Simulation summary

CCl$_{2}$Eu$_{2}$N$_{2}$ (space group C2/m, no. 12) by r²SCAN => total spin moment 14.0 μB/formula unit
NaTl2Pb (space group I4/mmm) by r²SCAN => total spin moment 0.00 μB/formula unit
dolomite-type barium titanium borate by r²SCAN => total spin moment 0.00 μB/formula unit
CoMo$_{2}$S$_{4}$ (space group C2/c, no. 15) by r²SCAN => total spin moment 0.00 μB/formula unit
Ag$_{5}$F$_{12}$Ni$_{2}$ (space group C2/m, no. 12) by r2SCAN+U => total spin moment 3.00 μB/formula unit
potassium hexabromoosmate (space group I4/mmm, no. 139) by r2SCAN+rVV10 => total spin moment 0.00 μB/formula unit
HfS$_{5}$Se$_{5}$V$_{4}$ (space group P3m1, no. 156) by optB86b-vdW (remark: another spin order may be lower) => total spin moment 1.50 μB/formula unit
GaMn$_{6}$ScSn$_{5}$ (space group P$\bar{6}$m2, no. 187) by r²SCAN (remark: the magnetic order is undecided) => total spin moment 0.00 μB/formula unit
NiPd (space group R$\bar{3}$m, no. 166) by PBEsol => total spin moment 1.06 μB/formula unit
Mg$_{4}$O$_{5}$V (space group I4/m, no. 87) by HSE06 => total spin moment 0.00 μB/formula unit
beryllium carbonate (space group P4$_{1}$22, no. 91) by r²SCAN => total spin moment 0.00 μB/formula unit
BiRhO3 (space group Pnma) by r²SCAN => total spin moment 0.00 μB/formula unit
NaMo3Te3 (space group P63/m) by r2SCAN+rVV10 => total spin moment 0.00 μB/formula unit
TbAgOSe (space group P4/nmm) by r²SCAN (remark: 4f moments left out) => total spin moment 0.00 μB/formula unit
CoF$_{6}$K$_{2}$ (space group Fm$\bar{3}$m, no. 225) by PBEsol => total spin moment 1.00 μB/formula unit
HgS$_{2}$Zr (space group R$\bar{3}$m, no. 166) by rev-vdW-DF2 => total spin moment 0.00 μB/formula unit